4H-SiC in P63mc, Al on Si's site next to vanadium (V, which isn't a vacancy) on Si's site by HSE06 → binding energy (positive if they attract) (Al_Si(-1) + V_Si(+1) → Al_Si–V_Si(0)) 0.61 eV, binding energy (positive if they attract) (Al_Si(-1) + V_Si(0) → Al_Si–V_Si(-1)) 0.14 eV, binding energy (positive if they attract) (Al_Si(-1) + V_Si(-1) → Al_Si–V_Si(-2)) -0.47 eV
BeCd$_{3}$S$_{4}$ in #121 by r2SCAN → net magnetic moment 0.00 μB/atom
Fddd TiGe2(111) on P-31m Ta2N(10-10) by r2SCAN+rVV10 → work of separation 3.18 J/m², shortest distance across 2.16 Å, contact potential 0.23 eV
ScLa$_{3}$O$_{6}$ in #36 by r2SCAN → strongest infrared line 263 cm-1, strongest infrared line's intensity 900 km/mol, total infrared intensity 8973 km/mol, highest polar longitudinal frequency 647 cm-1
ordered In$_{0.5}$Ga$_{0.5}$Br$_{2}$ in #13 by HSE06 → calculated least direct gap 3.82 eV, calculated band gap with spin-orbit coupling 3.73 eV
CaB$_{4}$Se$_{7}$ in #31 by r2SCAN shifted to the HSE06 gap → refractive index at long wavelengths 2.59, electronic permittivity 6.71, refractive index at 589 nm 2.73, birefringence at long wavelengths 0.047, birefringence at 589 nm 0.057, Abbe number 15
BiGe$_{4}$Te$_{5}$ in #71 by r2SCAN+rVV10 → bulk modulus 51 GPa
strontium imide in #62, conduction electrons by HSE06 with spin–orbit coupling → Seebeck coefficient at 600 K (doping 1e+18 per cm³) -621 μV/K, Seebeck coefficient at 600 K (doping 1e+19 per cm³) -423 μV/K, Seebeck coefficient at 600 K (doping 1e+20 per cm³) -232 μV/K, Seebeck coefficient at 600 K (doping 1e+21 per cm³) -83 μV/K
NbTiTe$_{4}$ in #10 by r2SCAN+rVV10 → quadrupole coupling size (Nb) 55.7 MHz, highest NQR line (Nb) 9.25 MHz
GaZn$_{2}$Cu in #123 by r2SCAN → resistivity times mean free path along worst axis 13.2 ×10⁻¹⁶ Ω m²
Sr2TiRuO6 in Fm-3m by r2SCAN → formation energy -2.77 eV/atom
Sn substituting for Ge or Si at the Si$_{0.5}$Ge$_{0.5}$/Si(111) heterointerface, 1.95 × 10¹⁴ atoms per square centimeter by HSE06 (remark: the alloy is an ordered stand-in) → energy relative to the main interface site (in place of Si, in the interior of Si) 0.04 eV, energy relative to the main interface site (in place of Si, in the first atomic layer of Si) 0.00 eV, energy relative to the main interface site (in place of Ge, in the interior of Si0.5Ge0.5) 0.05 eV
V$_{4}$CsS$_{8}$ in #5 by r2SCAN → density 2.94 g/cm³, energy above competing phases -2 meV/atom, cohesive energy 4.49 eV/atom
Ag2(NH3)4SO4 in P-421c by r2SCAN+rVV10 (remark: without LO-TO splitting) → highest zone-center phonon frequency 3456 cm-1
In$_{2}$Ag$_{3}$Cu in #10 by PBEsol (remark: doubtful: it relaxed to a cell whose proportions differ from the given one's by over 8%) → lowest optical phonon at the zone centre (negative if imaginary) 61.90 cm⁻¹, electron-phonon coupling constant λ 0.387, electrons' mean free path at 300 K 13.42 nm
Cu$_{2}$Ba$_{2}$P$_{2}$Te$_{2}$O$_{13}$ in #15 by HSE06 → sizes of the largest moments within atomic spheres (Cu) 0.77 μB
SnMgRb$_{2}$Se$_{4}$ in #121 by r2SCAN+rVV10 → formation energy -1.18 eV/atom
C$_{13}$H$_{17}$N$_{3}$O$_{4}$ in #2 by r2SCAN+rVV10 → formation energy -0.28 eV/atom
(110) HfScP$_{2}$ surface in #141, d$_{slab}$ = 7.4 Å by r2SCAN → work function 3.96 eV
MgNi2Sn in P63/mmc by r2SCAN → states at the Fermi level 0.58 per eV per atom
dicobalt silicide in #62 by r2SCAN → net magnetic moment 0.51 μB/atom
IrNi$_{3}$Mg$_{2}$ in #194 by r2SCAN → mean Bader charge (Mg) 1.61 e, mean Bader charge (Ni) -0.52 e, mean Bader charge (Ir) -1.67 e
largely disordered HfNi gate electrode on ZrO$_{2}$, interfacial oxygen 2 nm⁻² by r2SCAN with HSE06 band edges (remark: a learned potential made the glass; doubtful) → hole barrier 4.351 eV
Ni2HfSe3 in P21/m by HSE06 → calculated band gap 0.00 eV